Q: What does r²SCAN+rVV10 and r²SCAN give for Ag₂ZnSnTeS₃ (space group Cm)?
A: The electron Fröhlich coupling constant is 0.242, the polaron binding energy for electrons is 7.2 meV, the effective mass of the electron polaron is 0.12 m₀, the dimensionless Fröhlich hole–phonon coupling constant is 0.635, the hole polaron binding energy is 19 meV and the average longitudinal optical (LO) phonon energy is 30 meV.

Q: What does r2SCAN meta-GGA give for AGGS (AgGaGeS₄) (space group I4̄)?
A: The electron Fröhlich coupling constant is 0.673, the polaron binding energy for electrons is 23 meV, the effective mass of the electron polaron is 0.35 m₀, the dimensionless Fröhlich hole–phonon coupling constant is 1.57, the hole polaron binding energy is 53 meV and the polaron effective mass m_p* (holes) is 2.1 m₀.

Task: estimate the r²SCAN+rVV10 and r²SCAN result for Ni2In-type rubidium sulfide.
Answer: electron Fröhlich coupling constant 2.89, polaron binding energy for electrons 65 meV, effective mass of the electron polaron 0.54 m₀, dimensionless Fröhlich hole–phonon coupling constant 4.91, hole polaron binding energy 114 meV and average longitudinal optical (LO) phonon energy 21 meV

Task: estimate the r²SCAN+rVV10 and r²SCAN result for BaMgBiF (space group P4/nmm).
Answer: electron Fröhlich coupling constant 1.18, polaron binding energy for electrons 29 meV, effective mass of the electron polaron 0.43 m₀ and average longitudinal optical (LO) phonon energy 24 meV

Q: What does r²SCAN+rVV10 and r²SCAN give for CsCuO (space group Cmcm)?
A: The electron Fröhlich coupling constant is 3.38, the polaron binding energy for electrons is 59 meV, the effective mass of the electron polaron is 1.4 m₀, the dimensionless Fröhlich hole–phonon coupling constant is 4.78, the hole polaron binding energy is 90 meV and the average longitudinal optical (LO) phonon energy is 16 meV.

Task: estimate the r2SCAN meta-GGA result for YAs₃O₉ (space group Cc).
Answer: electron Fröhlich coupling constant 2.65, polaron binding energy for electrons 163 meV, effective mass of the electron polaron 1.1 m₀, dimensionless Fröhlich hole–phonon coupling constant 7.35 and average longitudinal optical (LO) phonon energy 59 meV

Q: What does r2SCAN meta-GGA give for In₃AsO₇ (space group C222₁)?
A: The electron Fröhlich coupling constant is 1.43, the polaron binding energy for electrons is 75 meV, the effective mass of the electron polaron is 0.27 m₀, the dimensionless Fröhlich hole–phonon coupling constant is 3.85, the hole polaron binding energy is 215 meV and the average longitudinal optical (LO) phonon energy is 52 meV.

Q: What does r2SCAN meta-GGA give for CaScF5 (space group Immm)?
A: The electron Fröhlich coupling constant is 22.7, the dimensionless Fröhlich hole–phonon coupling constant is 19.5 and the average longitudinal optical (LO) phonon energy is 39 meV.

Task: estimate the r2SCAN meta-GGA result for KBe₂B₃O₇ (space group C2/c).
Answer: electron Fröhlich coupling constant 2.19, polaron binding energy for electrons 184 meV, effective mass of the electron polaron 0.89 m₀, dimensionless Fröhlich hole–phonon coupling constant 6.04 and average longitudinal optical (LO) phonon energy 81 meV

Task: estimate the r²SCAN+rVV10 and r²SCAN result for ordered Cd₀.₅Zn₀.₅Te (space group Cm).
Answer: electron Fröhlich coupling constant 0.284, polaron binding energy for electrons 6.4 meV, effective mass of the electron polaron 0.11 m₀, dimensionless Fröhlich hole–phonon coupling constant 0.604, hole polaron binding energy 14 meV and average longitudinal optical (LO) phonon energy 22 meV

Q: What does r²SCAN+rVV10 and r²SCAN give for ordered Mg₀.₅Cd₀.₅Te₀.₅Se₀.₅ (space group R3m)?
A: The electron Fröhlich coupling constant is 0.496, the polaron binding energy for electrons is 14 meV, the effective mass of the electron polaron is 0.17 m₀, the dimensionless Fröhlich hole–phonon coupling constant is 1.01, the hole polaron binding energy is 30 meV and the polaron effective mass m_p* (holes) is 0.81 m₀.

Task: estimate the r2SCAN meta-GGA result for KLYF (KLiYF₅) (space group P2₁/c).
Answer: electron Fröhlich coupling constant 4.21, polaron binding energy for electrons 235 meV, effective mass of the electron polaron 1.8 m₀ and average longitudinal optical (LO) phonon energy 52 meV